1. (10-10) AlFeSm3S7 surface (P63), outermost layer a half-occupied layer of Fe, subsurface 2 S, from the bulk band edges: r2SCAN (remark: 4f levels left out) surface ionisation energy 5.07 eV
2. (101) In2CuAgTe4 surface (I-4), outermost layer Ag, subsurface Te, from the bulk band edges: r2SCAN+rVV10 surface ionisation energy 4.97 eV
3. (010) wolframite-type gallium orthoniobate surface, 16.7 Å thick film: r2SCAN+D3(BJ)-ATM surface ionisation energy 7.74 eV
4. (10-2) α-calcium pentafluoroaluminate surface, outermost layer F, subsurface CaAlF3, from the bulk band edges: r2SCAN surface ionisation energy 8.57 eV
5. cubic BaZrO3 (Pm-3m), (210) surface, ending in half a plane of BaO over ZrO2, from the bulk band edges: r2SCAN surface ionisation energy 4.75 eV
6. AlGa3PSb3, film, in (11-20) orientation,, film thickness ~8 Å, plane indexed on the ordered lattice, As replacing the outermost Sb atoms: BEEF-vdW ionisation energy 5.36 eV
7. (101) CuBa2O3 surface (Immm), outermost layer Ba, subsurface O, from the bulk band edges: HSE06 (remark: The ionisation energy lies outside the usual range, so it may be wrong) surface ionisation energy 2.44 eV
8. (001) PdBi2O4 surface (P4/ncc), outermost layer PdO4, subsurface 4 Bi, from the bulk band edges: HSE06 surface ionisation energy 4.88 eV
9. (110) GaInCuAgTe4 surface (I-4), outermost layer Te, subsurface AgGa, from the bulk band edges: HSE06 surface ionisation energy 5.28 eV
10. (0001) MnBiCsCl6 surface (P312): r2SCAN+U+rVV10 surface ionisation energy 5.84 eV
11. (20-1) Al2Ca4Si2O11 surface (C2), outermost layer a half-occupied layer of Ca, subsurface O, from the bulk band edges: r2SCAN surface ionisation energy 5.62 eV
12. Rh2O3 (Pbcn), (100) surface, ending in O over Rh, from the bulk band edges: HSE06 surface ionisation energy 5.78 eV
13. (100) In3Ru surface (P42/mnm), outermost layer a half-occupied layer of In, subsurface RuIn2, from the bulk band edges: HSE06 surface ionisation energy 4.14 eV
14. (11-20) ordered CdTe0.75S0.25 surface (P3m1): r2SCAN+rVV10 surface ionisation energy 5.63 eV
15. (010) β-platinum(IV) oxide surface (Pnnm), outermost layer O, subsurface Pt, from the bulk band edges: r2SCAN surface ionisation energy 7.20 eV
16. (110) hydrated lime surface (P21/c): r2SCAN surface ionisation energy 5.09 eV